Computed values

Task: estimate the r²SCAN result for Na5ScO2F4 in P-3m1.
Answer: unit cell volume (Z = 1) 142.2 Å³ and volume per atom 11.85 Å³